{"compound": "TiPt2Al", "space_group": "P4/mmm", "system": "neutral Al-on-Ti antisite, under -1% of biaxial strain in the (001) plane, 48-atom cell", "method": "HSE06", "density of states within about 0.4 eV of the Fermi energy [states/eV per atom]": 0.423}
{"compound": "hafnium tantalum tungsten carbide HfTaW4C4", "space_group": "P2/m", "method": "r2SCAN", "density of states within about 0.4 eV of the Fermi energy [states/eV per atom]": 0.407, "Voigt–Reuss–Hill shear modulus [GPa]": 151.4, "VRH-averaged elastic modulus E [GPa]": 392.7, "highest phonon frequency at q = 0 for the cell used in the calculation [cm^-1]": 682.6, "energy of mixing ΔE_mix (reference states: HfW2C2 and TaW2C2, both in space group R-3m) [meV atom⁻¹]": -2.169, "Poisson's ratio ν_H in the Hill approximation": 0.297}
{"compound": "1T-platinum(IV) selenide", "system": "substitutional rhodium on the platinum site, 1 of 9 replaced", "method": "r²SCAN-L", "density of states within about 0.4 eV of the Fermi energy [states/eV per atom]": 0.192}
{"compound": "intermetallic SrCaAgMg", "space_group": "Cm", "method": "r2SCAN", "density of states within about 0.4 eV of the Fermi energy [states/eV per atom]": 0.717, "Voigt–Reuss–Hill shear modulus [GPa]": 8.12, "VRH-averaged elastic modulus E [GPa]": 21.98, "highest phonon frequency at q = 0 for the cell used in the calculation [cm^-1]": 211.0, "relative energy E_rel (reference: Pm ordering) [meV atom⁻¹]": -0.320, "Poisson's ratio ν_H in the Hill approximation": 0.354}
{"compound": "NbSn3S2Se6", "space_group": "P3m1", "method": "HSE06", "density of states within about 0.4 eV of the Fermi energy [states/eV per atom]": 0.148}
{"compound": "intermetallic YTi2Co2", "space_group": "I4/mmm", "system": "substitutional iron on the cobalt site, 1 of 10 replaced", "method": "rMS-RPBEl", "density of states within about 0.4 eV of the Fermi energy [states/eV per atom]": 0.852}
{"compound": "HfZrSeTe3", "space_group": "Cm", "system": "substitutional arsenic on the tellurium site (site 2 of 3), 1 of 18 replaced", "method": "HSE06+D3(BJ)", "density of states within about 0.4 eV of the Fermi energy [states/eV per atom]": 0.134}
{"compound": "hafnium zirconium titanium nitride HfZr2TiN4", "space_group": "C2", "method": "HSE06", "density of states within about 0.4 eV of the Fermi energy [states/eV per atom]": 0.288}
{"compound": "intermetallic Sc3IrZn2", "space_group": "P4/mmm", "method": "SCAN", "density of states within about 0.4 eV of the Fermi energy [states/eV per atom]": 0.576}
{"compound": "intermetallic Sc4Cu2ZnAl", "space_group": "R-3m", "system": "neutral copper vacancy, 32 atoms per supercell", "method": "r2SCAN", "density of states within about 0.4 eV of the Fermi energy [states/eV per atom]": 0.768}
{"compound": "intermetallic TiCoIrCu", "space_group": "P4222", "method": "r²SCAN+rVV10", "density of states within about 0.4 eV of the Fermi energy [states/eV per atom]": 0.682, "spin polarisation near the Fermi level [%]": -39.71, "maximum atom-resolved spin moment [μ_B]": 1.643}
{"compound": "Ba4Sc4As3P", "space_group": "I4mm", "method": "HISS", "density of states within about 0.4 eV of the Fermi energy [states/eV per atom]": 0.470, "energy of mixing ΔE_mix (reference states: BaScAs and BaScP, both in space group P4/nmm) [meV atom⁻¹]": 1.506}
{"compound": "lanthanum copper silicide LaCu6Si2", "space_group": "P4/mmm", "system": "neutral copper vacancy (8-fold site), 36 atoms per supercell", "method": "r²SCAN+SOC", "density of states within about 0.4 eV of the Fermi energy [states/eV per atom]": 0.346}
{"compound": "Pt2ZnGa2", "space_group": "P-3m1", "system": "Cu substituting for Zn, 1 in 6", "method": "PBEsol", "density of states within about 0.4 eV of the Fermi energy [states/eV per atom]": 0.323}
{"compound": "Ti3RuCu2", "space_group": "P4/mmm", "system": "neutral Ru vacancy, 24-atom cell", "method": "N12", "density of states within about 0.4 eV of the Fermi energy [states/eV per atom]": 1.147, "spin polarisation near the Fermi level [%]": -0.52, "maximum atom-resolved spin moment [μ_B]": 0.500}
{"compound": "NbPt4Se8Te2", "space_group": "P3m1", "system": "at p = 0.5 GPa", "method": "r²SCAN+rVV10", "density of states within about 0.4 eV of the Fermi energy [states/eV per atom]": 0.318}
{"compound": "Hf2Zr3Se7Te3", "space_group": "P1", "system": "substitutional phosphorus on the selenium site (site 4 of 7), 1 of 14 replaced", "method": "HSE06+D3(BJ)", "density of states within about 0.4 eV of the Fermi energy [states/eV per atom]": 0.113}
{"compound": "manganese chromium tungsten boride Mn2Cr3WB8", "space_group": "C2", "method": "BEEF-vdW", "density of states within about 0.4 eV of the Fermi energy [states/eV per atom]": 0.599, "spin polarisation near the Fermi level [%]": -1.94, "maximum atom-resolved spin moment [μ_B]": 1.527}
{"compound": "AlTeS", "space_group": "P21/c", "system": "under +4.5% shear between [010] and [001]", "method": "HSE06", "density of states within about 0.4 eV of the Fermi energy [states/eV per atom]": 0.169}
{"compound": "intermetallic MgZr2Pd9", "space_group": "P4/mmm", "method": "r²SCAN+SOC", "density of states within about 0.4 eV of the Fermi energy [states/eV per atom]": 0.474}
{"compound": "L12 AuCu3", "space_group": "Pm-3m", "system": "substitutional zinc on the copper site, 1 of 24 replaced", "method": "HSE06", "density of states within about 0.4 eV of the Fermi energy [states/eV per atom]": 0.240}
{"compound": "Zr2Ta2WC5", "space_group": "Cm", "system": "neutral Zr vacancy (site 2 of 2), 30-atom cell", "method": "r²SCAN+rVV10", "density of states within about 0.4 eV of the Fermi energy [states/eV per atom]": 0.238}
{"compound": "intermetallic HfZrRuRh", "space_group": "F-43m", "method": "r²SCAN+SOC", "density of states within about 0.4 eV of the Fermi energy [states/eV per atom]": 0.737}
{"compound": "palladium gallium tin germanide Pd8Ga6SnGe", "space_group": "R3", "method": "WC", "density of states within about 0.4 eV of the Fermi energy [states/eV per atom]": 0.218}
{"compound": "intermetallic WNb", "space_group": "P21/m", "method": "HSE06", "density of states within about 0.4 eV of the Fermi energy [states/eV per atom]": 0.637}
{"compound": "intermetallic Y2AuZn5", "space_group": "P21/m", "system": "substitutional aluminum on the zinc site (6-fold site), 1 of 20 replaced", "method": "PBEsol", "density of states within about 0.4 eV of the Fermi energy [states/eV per atom]": 0.537}
{"compound": "silver aluminum silicide Ag9Al5Si", "space_group": "R3", "method": "HSE06", "density of states within about 0.4 eV of the Fermi energy [states/eV per atom]": 0.195}
{"compound": "HfNi2B2", "space_group": "Fmmm", "method": "vdW-DF", "density of states within about 0.4 eV of the Fermi energy [states/eV per atom]": 0.542}
{"compound": "BaIrIn2", "space_group": "R3m", "system": "Ge substituting for In (site 2 of 2), 1 in 16", "method": "r²SCAN+D3(BJ)-ATM", "density of states within about 0.4 eV of the Fermi energy [states/eV per atom]": 0.505}
{"compound": "TiMo3STe7", "space_group": "Pm", "system": "Br substituting for Te (site 1 of 7), 1 in 14", "method": "TASK", "density of states within about 0.4 eV of the Fermi energy [states/eV per atom]": 0.514}
{"compound": "intermetallic Pd4In3", "space_group": "R-3", "system": "uniaxially strained by +1.5% along [1-100]", "method": "HSE06", "density of states within about 0.4 eV of the Fermi energy [states/eV per atom]": 0.291, "energy relative to the unstrained structure [meV atom⁻¹]": 0.771, "uniaxial tensile stress (negative in compression) [GPa]": 1.065}
{"compound": "intermetallic NiPtPd8Bi2", "space_group": "C2/m", "system": "at p = 1.5 GPa", "method": "vdW-DF3-opt2", "density of states within about 0.4 eV of the Fermi energy [states/eV per atom]": 0.885}